DFT-r2SCAN run on NbSbO5 (space group C2/c, #15) finished: electron Frohlich coupling = 2.00, electron polaron binding = 150 meV, electron polaron mass = 1.1 m_e, hole Frohlich coupling = 3.36, hole polaron binding = 255 meV, hole polaron mass = 4.0 m_e
r²SCAN+rVV10 run on Ba3SbP (space group P21/c, #14), 121Sb Mössbauer spectrum finished: isomer shift against InSb (Sb) = 1.12 mm/s, quadrupole coupling (Sb) = 1.58 mm/s, field gradient Vzz (Sb) = -3.61 ×10²¹ V/m², field gradient's asymmetry (Sb) = 0.70
r²SCAN+rVV10 run on Cs2PuS3 (space group P21/m, #11) finished: nearest neighbours (Pu–S) = 2.56 Å, nearest neighbours (Cs–S) = 3.37 Å
r²SCAN+U run on SrMnSbO6 (space group P312, #149) finished: vibrational free energy (50 K) = 64 meV/atom, vibrational free energy (100 K) = 62 meV/atom, vibrational free energy (200 K) = 52 meV/atom, vibrational free energy (298 K) = 34 meV/atom, vibrational free energy (600 K) = -57 meV/atom, vibrational free energy (1000 K) = -234 meV/atom
DFT-r2SCAN run on bulk 2H-molybdenum disulfide, N_i diffusion, q=0, unpaired electrons: 1 finished: migration barrier (within the (0 0 1) plane) = 2.23 eV, upper bound on the migration barrier (in all three dimensions) = 2.47 eV
DFT-r2SCAN run on Rh2In3 (space group Immm, #71) finished: volume = 18.7 Å³/atom
r²SCAN+D3(BJ) run on indium monosulfide (InS) (space group P63/mmc, #194) finished: computed band gap = 1.22 eV [lab value: InS (orthorhombic, Pnnm): band gap 1.9 eV]
DFT-HSE06 run on Cs2CrBr2Cl2 (space group Cmce, #64) finished: sizes of the largest moments within atomic spheres (Cr) = 3.48 μB